With r²SCAN+U, we obtain for CaLaTi2O6 (space group Pc) a cell volume V (Z = 2) of 237.8 Å³. Calculations on V2WNb2C5 (space group R-3m) with rev-vdW-DF2 yield a cell volume V (hexagonal axes, 30 atoms) of 306.2 Å³. Calculations on In4PAs2Sb (space group I-4) with PET-OMAD-S (machine-learned potential) yield a cell volume V of 463.4 Å³, a number of formula units Z of 2 and a volume per atom of 28.96 Å³. Calculations on Cd2ZnSe3 (space group P3m1) with Stillinger-Weber (force field) yield a cell volume V (Z = 2) of 310.7 Å³. Calculations on PtPdAg4 (space group Pmmm) with DFT (LDA) yield a cell volume V of 92.84 Å³, a number of atoms in the cell of 6 and a volume per atom of 15.47 Å³. Calculations on Ti2SiO (space group Cmmm) with DFT-PBEsol yield a cell volume V of 108.2 Å³, a number of formula units Z of 2 and a volume per atom of 13.52 Å³. Calculations on NbMoNi6 (space group Pmm2) with DFT-r2SCAN yield a cell volume V of 94.24 Å³ and a number of formula units Z of 1. Calculations on Cs2SnCl6 (space group I4/mmm) with PET-OMAD-S (machine-learned potential) yield a cell volume V of 553.8 Å³, a number of formula units Z of 2 and a volume per atom of 30.77 Å³.